1. Hf$_{3}$C$_{2}$ (hafnium carbide) [P6$_{3}$/mmc, No. 194]: PET-MAD-S 1.6 (machine-learned potential) unit-cell volume 152.7 Å³, number of atoms in the cell 10, volume per atom 15.27 Å³
2. Al2Mn [Fm-3m]: PET-OMat-S (machine-learned potential) unit cell volume 206.8 Å³, number of atoms in the cell 12
3. TiZrS$_{2}$Se$_{2}$ [P3m1, No. 156]: PET-OMat-S+D3(BJ) (machine-learned potential) unit-cell volume (6 atoms) 128.0 Å³, volume per atom 21.34 Å³
4. CuAg$_{3}$Si$_{2}$Se$_{6}$ [P1, No. 1]: r²SCAN conventional cell volume 283.8 Å³, number of formula units Z 1, volume per atom 23.65 Å³
5. chalcopyrite ZnGeAs$_{2}$: PET-OMAD-S (machine-learned potential) conventional cell volume (16 atoms) 358.9 Å³, volume per atom 22.43 Å³
6. LiNaSO$_{4}$ [I-4, No. 82]: PBEsol conventional cell volume 190.9 Å³, number of atoms in the cell 14
7. NaHf4Tc3Pd2 [P4/mmm]: r²SCAN conventional cell volume 177.0 Å³, number of formula units Z 1, volume per atom 17.70 Å³
8. BiTh$_{3}$Se$_{4}$Br [Pm, No. 6]: HSEsol unit cell volume 233.5 Å³, number of atoms in the cell 9, volume per atom 25.94 Å³
9. intermetallic Ru$_{5}$Ni$_{3}$ [Cmmm, No. 65]: r²SCAN unit-cell volume 200.3 Å³, number of formula units Z 2
10. HfSi3C2Ge2 [P-4m2]: vdW-DF2 volume of the unit cell 133.6 Å³, number of formula units Z 1, volume per atom 16.70 Å³
11. intermetallic LaRhPdSn$_{2}$ [P2$_{1}$/m, No. 11]: r²SCAN unit-cell volume (Z = 2) 223.5 Å³, volume per atom 22.35 Å³
12. 1T-PtSe$_{2}$: vdW-DF-cx cell volume V 60.06 Å³, number of atoms in the cell 3, volume per atom 20.02 Å³